First-principles data

Q: What does GW (G0W0 from PBE) give for ordered In0.5Al0.5P in P3m1?
A: The calculated E_g^dir is 2.413 eV.
In the lab, In0.5Al0.5P (alloy, F-43m) shows a smallest direct gap of 2.61 eV (film, 6e+17 carriers per cm³, p-type cladding layer in laser structure, photoreflectance).

Q: What does DFT (r2SCAN) give for Fe3Be2Ge in P6/mmm?
A: The E_f is 0.23 eV/atom.

Task: estimate the DFT (r2SCAN) result for wurtzstannite Cu2MnGeSe4.
Answer: ρ 5.30 g cm⁻³, formation energy with respect to competing phases 12 meV per atom and crystal binding energy relative to isolated atoms 3.58 eV/atom
Experimentally, it has a density of 5.26 g/cm³ (orthorhombic, calculated from lattice parameters).

Task: estimate the r2SCAN+rVV10 result for AcSn2Br7 in P21.
Answer: cell volume per atom 31.8 Å³ per atom